* monoclinic Sn2S3Se in C2/m: r2SCAN+D3(BJ) cell volume 579.6 Å³, number of atoms in the cell 24
* rhombohedral PbZrSe3 in R3m: LDA unit cell volume (hexagonal axes) 379.4 Å³, number of formula units Z 3
* rhombohedral Te3As4 in R-3m: r2SCAN+D3(BJ) unit cell volume (hexagonal axes) 1083 Å³, number of formula units Z 6
* orthorhombic YScO3 in Imma: HSE06 unit cell volume 249.2 Å³, number of formula units Z 4
* trigonal Li2Rh3As in P-3m1: r2SCAN unit cell volume (Z = 1) 74.76 Å³, volume per atom 12.46 Å³
* Ge3SnSeTe3 in R3m: LDA unit cell volume (hexagonal axes) 627.2 Å³, number of atoms in the cell 24, volume per atom 26.13 Å³
* Sc3Ga2Al3N8 in P3m1: PET-MAD-S 1.6 (machine-learned potential) unit cell volume 193.7 Å³, number of formula units Z 1
* orthorhombic WSiB in Cmcm: r2SCAN conventional cell volume (12 atoms) 131.5 Å³
* orthorhombic SnSi2 in Imm2: PBE volume of the unit cell 301.4 Å³, number of formula units Z 4
* tetragonal Sr2NiO3F in I4mm: r2SCAN+U unit-cell volume (Z = 2) 185.4 Å³
* GeSe in F-43m: rev-vdW-DF2 cell volume V 250.9 Å³, number of atoms in the cell 8
* 2H delafossite AgAlO2: TPSS cell volume 89.30 Å³, number of atoms in the cell 8